DFT results

Calculations on GaBeB [No. 216] with HISS (remark: doubtful) yield a computed VBM–CBM gap of 0.29 eV.
With r2SCAN, we obtain for Y₅Ge₄ [No. 64] (at 300 K) (remark: metallic, and in good metals electrons carry most of the heat; the lattice part leaves out scattering by electrons, so may be too high) a Wiedemann–Franz electronic thermal conductivity at 300 K of 6.7 W m⁻¹ K⁻¹, a κL,a of 2.2 W m⁻¹ K⁻¹, a LTC along the b-axis of 2.2 W m⁻¹ K⁻¹ and a c-axis lattice thermal conductivity of 2.5 W m⁻¹ K⁻¹.
With r2SCAN, we obtain for In₂ScBa [No. 123] a DOS(EF) of 0.74 per eV per atom.
With r2SCAN, we obtain for Co2Ni8Pd [C2/m] a Ni–Ni nearest-neighbor distance of 2.42 angstrom, a Co–Ni nearest-neighbor distance of 2.43 angstrom and a Ni–Pd nearest-neighbor distance of 2.54 angstrom.
Calculations on MnZnCu₂S₄ [No. 121] with r2SCAN with spin–orbit coupling yield a magnetocrystalline anisotropy K of 0.10 MJ/m³, a magnetic anisotropy energy (MAE) of 0.093 meV per magnetic atom, an anisotropy field of 1.1 T, a magnetic hardness parameter κ of 1.51, an upper limit of the energy product of 11 kJ/m³ and a μ₀M_spin of 0.24 T.
With PET-OMAD-S (machine-learned potential), we obtain for Sc₄AsS₄ [No. 12] an E_f of -1.90 eV per atom.
Calculations on the (3 1 0) face of bodieite (Bi₂SO₁₀Te₂) (outermost layer Bi, subsurface BiO) with r2SCAN yield a bulk CBM minus lowest unoccupied surface-state energy of 0.43 eV and a scalar surface stress ½ Tr f (positive if tensile) of 0.5 N/m.
With r2SCAN, we obtain for NiWTaB amorphous alloy (atomic ratio Ni:W:Ta:B = 50:10:6:34) (remark: a learned potential made the glass; this method failed its lab check) a total thermal conductivity at 300 K of 4.74 W m⁻¹ K⁻¹, an electronic part of the thermal conductivity (κel) at 300 K of 4.09 W m⁻¹ K⁻¹ and a κL(300 K) of 0.64 W m⁻¹ K⁻¹.
With r2SCAN+rVV10, we obtain for Y4AlSe2 [Cmcm] a DOS(EF) of 0.64 per eV per atom.
Calculations on TiCsAt₃ [No. 194] with r2SCAN+rVV10 yield a net spin moment of 0.00 μB/atom.
Calculations on AlZn₂SrGe [No. 107] with r2SCAN yield a Ge-site Vzz of 0.61 ×10²¹ V/m², an EFG asymmetry (Ge) of 0.00, a Ge quadrupolar coupling constant CQ (absolute value) of 2.88 MHz and a highest nuclear quadrupole resonance frequency of germanium of 0.480 MHz.
Calculations on Y₆TeSe₅ [No. 12] with r2SCAN+rVV10 yield an Y 4d orbital occupancy per atom of 2.2, a Te 5s orbital occupancy per atom of 1.6, an occupied Te 5s band center relative to the Fermi level of -13.02 eV, a Te 5p orbital occupancy per atom of 4.6, an occupied Te 5p band center relative to the Fermi level of -4.55 eV and a Se 4p orbital occupancy per atom of 4.6.